{"formula": "Ni₂RhGe", "sg": "P4/mmm", "xc": "r2SCAN with spin–orbit coupling", "spin magnetisation [T]": 0.23}
{"formula": "V₂Co₃Pt₄", "sg": "C2/m", "xc": "r2SCAN with spin–orbit coupling", "spin magnetisation [T]": 0.39}
{"formula": "SrMnGe₃", "sg": "P6₃/mmc", "xc": "r2SCAN with spin–orbit coupling", "spin magnetisation [T]": 0.31}
{"formula": "YCo₂Ga₂B", "sg": "P4/mmm", "xc": "r2SCAN with spin–orbit coupling", "spin magnetisation [T]": 0.24}
{"formula": "NbNi6Zn", "sg": "P4/mmm", "xc": "r2SCAN with spin–orbit coupling", "spin magnetisation [T]": 0.06}
{"formula": "Zr₆MnTe₂", "sg": "P-62m", "xc": "r2SCAN with spin–orbit coupling", "spin magnetisation [T]": 0.14}
{"formula": "Ti7Ga2", "sg": "P-3m1", "xc": "r2SCAN with spin–orbit coupling", "spin magnetisation [T]": 0.12}
{"formula": "HfNi₉Ga₂", "sg": "P4/mmm", "xc": "r2SCAN with spin–orbit coupling", "spin magnetisation [T]": 0.14}